Computed values

ZrMnGe₂ (P4/nmm)
functional: DFT (r2SCAN)
unit cell volume (8 atoms): 137.8 Å³

IrPdIn₂ (P4/mmm)
functional: DFT (r2SCAN)
unit cell volume: 68.36 Å³
number of formula units Z: 1

cubic titanium dioxide (Fm3̄m)
functional: PET-MAD-S 1.6 (machine-learned potential)
unit cell volume (Z = 4): 110.5 Å³

Ga₆Al₄AsN₃P₆ (C2)
functional: DFT (r2SCAN)
unit cell volume: 687.4 Å³
number of formula units Z: 2

FeBiO₄ (Cmmm)
functional: r2SCAN+rVV10
unit cell volume: 143.9 Å³
number of formula units Z: 2

TiAlB4 (P6/mmm)
functional: DFT (r2SCAN)
unit cell volume (6 atoms): 51.06 Å³
volume per atom: 8.510 Å³

GeBrI (P3m1)
functional: DFT-LDA
unit cell volume (3 atoms): 90.75 Å³
volume per atom: 30.25 Å³

CdHgZn₃S₅ (R3m)
functional: MACE-MPA-0 (machine-learned potential)
unit cell volume (hexagonal axes): 679.6 Å³
number of formula units Z: 3
volume per atom: 22.65 Å³